DFT results

Task: estimate the HSE06 hybrid DFT result for the (10-10) surface of Ca3SeS2 in P-3m1 (ending in half a plane of CaSe over CaS, from the bulk band edges).
Answer: surface electron affinity χ 2.21 eV

Q: What does HSE06 hybrid DFT give for ordered Sr0.5Ca0.5O2(100) surface in C2, #5 (O termination above half a layer of O and SrCa, from the bulk band edges)?
A: The surface electron affinity χ is 2.56 eV.

Q: What does HSE06 hybrid DFT give for Pd(AsF6)2(01-1) surface in P-1, #2 (F termination above F and F, from the bulk band edges)?
A: The surface electron affinity χ is 7.09 eV.

Q: What does HSE06 hybrid DFT give for the (110) surface of Hf2Pt2InSb in I-42d (4.5 Å film)?
A: The surface electron affinity χ is 3.84 eV.

Task: estimate the HSE06 hybrid DFT result for Ca3Mn2O6(001) surface in I4/mmm, #139 (Ca termination above O, from the bulk band edges).
Answer: surface electron affinity χ 1.23 eV

Task: estimate the r2SCAN meta-GGA result for the (10-10) surface of Sm3MnAlS7 in P63 (ending in half a plane of Mn over 2 S, from the bulk band edges) (remark: 4f levels left out).
Answer: surface electron affinity χ 3.10 eV

Q: What does PBEsol+U give for Ca2V2O7(110) surface in C2/m, #12 (thickness t = 11.2 Å)?
A: The surface electron affinity χ is 2.86 eV.

Q: What does r2SCAN meta-GGA give for ordered Ge0.4375Si0.5625(001) surface in Pm, #6 (4 Ge termination above 4 Si, from the bulk band edges)?
A: The surface electron affinity χ is 4.30 eV.